At the GGA-PBEsol level, CuRh2 in I4/mmm shows a phonon-limited basal-plane resistivity at 300 K of 12.79 uOhm cm, a phonon resistivity ρ_ph parallel to c at T = 300 K of 12.60 uOhm cm, a λ_e-ph of 0.429 and a mean free path l_e of conduction electrons at 300 K of 4.836 nm.
At the GGA-PBEsol level, Al₂Ru in Pmmm shows a phonon-limited basal-plane resistivity at 300 K of 7.393 uOhm cm, a phonon resistivity ρ_ph parallel to c at T = 300 K of 14.11 uOhm cm, a λ_e-ph of 0.121 and a mean free path l_e of conduction electrons at 300 K of 29.37 nm.